First-principles data

crystal  space group  theory  colour CIELAB (L*)  colour CIELAB (a*)  colour CIELAB (b*)  colour CIELAB (C*)
NdGa₂  P6/mmm  r2SCAN  73  -8  1  8
YCoAl4  Cmcm  r2SCAN  79  -1  0.00  1